formula & symmetry & method & remark & result \\
\hline
In3Ga5As8 & Pm & GGA-PBEsol & - & unit cell volume 394.9 Å³; number of formula units Z 1 \\
ordered YAs$_{0.5}$P$_{0.5}$ & P4/mmm, no. 123 & r²SCAN & - & unit cell volume 95.28 Å³; number of atoms in the cell 4 \\
D022 TiAl$_3$ & - & HSE & - & unit cell volume 125.0 Å³; number of formula units Z 2 \\
Li$_5$MgIn$_2$ & I4/mmm, no. 139 & r²SCAN & - & unit cell volume (16 atoms) 301.8 Å³ \\
Sc$_2$SeTe$_2$ & R$\bar{3}$m, no. 166 & r²SCAN+rVV10 & - & unit cell volume (hexagonal axes) 411.8 Å³; number of formula units Z 3 \\
Na$_2$W$_2$O$_7$ & Cmc2$_1$, no. 36 & r²SCAN & - & unit cell volume 550.4 Å³; number of atoms in the cell 44 \\
Cu2PbO2 & C2/c & HISS & - & unit cell volume 307.0 Å³; number of atoms in the cell 20; volume per atom 15.35 Å³ \\
PuSi & Pm-3m & GAM & - & unit cell volume 39.20 Å³; number of atoms in the cell 2 \\
Li$_6$Eu$_5$Sn$_9$ & Cmcm, no. 63 & r²SCAN & - & unit cell volume (80 atoms) 2082 Å³ \\
cubic SnP & - & optB86b-vdW & - & unit cell volume 173.0 Å³; number of atoms in the cell 8 \\
Au$_2$Ni$_2$SnSb & I4mm, no. 107 & SOGGA11 & - & unit cell volume (Z = 2) 216.9 Å³ \\
Zr3TiFe2As3 & Amm2 & GGA-PBEsol & - & unit cell volume 283.0 Å³; number of atoms in the cell 18 \\
InGaBP3 & Imm2 & LDA & - & unit cell volume (Z = 2) 217.6 Å³ \\
Ra$_2$BiO$_4$ & I4/mmm, no. 139 & r²SCAN & - & unit cell volume (14 atoms) 270.6 Å³ \\
LaPO$_4$ & Pnma, no. 62 & r²SCAN & - & unit cell volume 356.9 Å³; number of formula units Z 4 \\
Hf$_3$Ir$_3$PbBi$_2$ & Imm2, no. 44 & r²SCAN & - & unit cell volume 396.7 Å³; number of formula units Z 2 \\
Ge$_2$BiNbO$_6$ & R3, no. 146 & r²SCAN+rVV10 & - & unit cell volume (hexagonal axes, 30 atoms) 473.6 Å³ \\
Ta$_3$W & Immm, no. 71 & r²SCAN & - & unit cell volume (8 atoms) 139.5 Å³; volume per atom 17.44 Å³ \\
PbSnCl$_2$F$_4$ & Cm, no. 8 & r²SCAN+rVV10 & - & unit cell volume (Z = 2) 304.5 Å³; volume per atom 19.03 Å³ \\
Ta$_8$Co & I4/mmm, no. 139 & GGA-PBEsol & - & unit cell volume 302.0 Å³; number of formula units Z 2 \\
B2 FeRh & Pm$\bar{3}$m, no. 221 & r²SCAN & - & unit cell volume 26.80 Å³; number of atoms in the cell 2 \\
Ag$_3$AlB$_8$ & P6/mmm, no. 191 & LDA & - & unit cell volume 114.4 Å³; number of formula units Z 1 \\
KPdOsCl$_7$ & P4$_2$/mmc, no. 131 & r²SCAN & - & unit cell volume 502.4 Å³; number of atoms in the cell 20; volume per atom 25.12 Å³ \\
Li2YAu4 & I4/mmm & GGA-PBE & - & unit cell volume (Z = 2) 261.1 Å³ \\
BaSe & Pm$\bar{3}$m, no. 221 & r²SCAN+rVV10 & - & unit cell volume (2 atoms) 61.74 Å³ \\
Cd2Ru3O8 & C2/m & r²SCAN & doubtful & unit cell volume 314.7 Å³; number of atoms in the cell 26; volume per atom 12.10 Å³ \\
ScTaPt$_4$Ga$_2$ & P$\bar{6}$m2, no. 187 & r²SCAN & - & unit cell volume (Z = 1) 133.1 Å³ \\
ilmenite ZnSnO$_3$ & - & GGA-PBEsol & - & unit cell volume (hexagonal axes) 343.6 Å³; number of atoms in the cell 30 \\
half-Heusler TiNiSb & - & LDA & - & unit cell volume 195.9 Å³; number of atoms in the cell 12; volume per atom 16.32 Å³ \\
ordered Ti$_{0.5}$Zr$_{0.5}$SnS$_4$ & C2/m, no. 12 & GGA-PBEsol & - & unit cell volume (24 atoms) 533.0 Å³ \\
C$_{13}$H$_5$F$_5$O$_2$ & P2$_1$, no. 4 & r²SCAN+rVV10 & - & unit cell volume (50 atoms) 522.5 Å³ \\
Mn$_3$FeNi$_{12}$ & P4/mmm, no. 123 & LDA & - & unit cell volume (Z = 1) 165.1 Å³ \\